Computed values

Compound & Symmetry & Case & Method & net magnetization [μB/atom] \\
\hline
Y$_{8}$RuIn$_{2}$ & C2/m & - & r²SCAN & 0.00 \\
Mn$_{2}$FeIr$_{9}$ & P4/mmm & - & r²SCAN & 0.00 \\
CoPt2Ni & P2/m & +2.4% biaxial strain in the (001) plane, other dimensions held & HSE & 0.89 \\
V2CrGa2 & C2/m & - & r²SCAN & 0.00 \\
CeIr2 & Fd-3m & - & RPBE & 0.00 \\
SrNiRuO6 & C2 & - & r²SCAN+U & 0.22 \\
MgTa$_{2}$N$_{4}$ & Cmcm & - & r²SCAN & 0.00 \\
Ni$_{6}$ZnIn & P-6m2 & FM state & GGA-PBEsol & 0.21 \\
Ti$_{2}$Ta$_{2}$N$_{3}$ & R-3m & - & r²SCAN & 0.00 \\
ZrCo$_{2}$Zn & I4/mmm & using the VCo$_{2}$Zn cell parameters & TM & 0.00 \\
HgCrBr$_{3}$ & R-3 & - & r²SCAN+U+rVV10 & 0.60 \\
Mn2O3 & R-3 & -3% biaxial strain in the (0001) plane, other dimensions held & HSE & 1.60 \\